DFT results

According to DFT-HSE06, hexagonal GaP(10-10) (terminated by GaP over GaP, from the bulk band edges) has a surface electron affinity (EA) of 3.44 eV. When GaP (F-43m) is measured, the surface electron affinity is 4 eV (300 K).

According to DFT-HSE06, the (10-11) surface of beta-MoSi2 [P6222] (ending in Si over MoSi, from the bulk band edges) has a surface electron affinity (EA) of 3.96 eV.

At the DFT-r2SCAN level, AgPtAsS2(100) [Cmc2_1] (terminated by AgPtAsS2 over AgPtAsS2, from the bulk band edges) shows a surface electron affinity (EA) of 5.29 eV.

According to DFT-HSE06, orthorhombic ZnSb(100) [Pbca] (terminated by Sb over Zn, from the bulk band edges) has a surface electron affinity (EA) of 4.12 eV.

At the r2SCAN+rVV10 level, Ba3PtS2(103) [Immm] (terminated by Ba3PtS2 over Ba3PtS2, from the bulk band edges) shows a surface electron affinity (EA) of 2.13 eV.

According to DFT-HSE06, C2H10CdCl4N2(100) [P2_1/c] (terminated by H over 2 H, from the bulk band edges) has a surface electron affinity (EA) of 2.14 eV.

According to DFT-HSE06, CsCeF5(001) [P2_1/c] (terminated by CsF over Cs, from the bulk band edges) has a surface electron affinity (EA) of 5.06 eV.

At the DFT (LDA) level, a freestanding sheet of HfNAt shows an electron affinity (EA) of 4.29 eV.

At the DFT (LDA) level, a sheet of Hf3Zr2S2Se8 [Cm] (2 layers) shows a surface electron affinity (EA) of 5.39 eV.

At the DFT-HSE06 level, tetragonal LaOF(100) (terminated by half a plane of LaOF over LaOF, from the bulk band edges) shows a surface electron affinity (EA) of -0.40 eV.

At the DFT-HSE06 level, GaP3O9(100) [P2_1/c] (terminated by 2 O over Ga, from the bulk band edges) shows a surface electron affinity (EA) of 1.98 eV.

At the DFT-r2SCAN level, Ba(PF6)F(010) [P-1] (terminated by half a plane of F over F, from the bulk band edges) shows a surface electron affinity (EA) of 1.45 eV.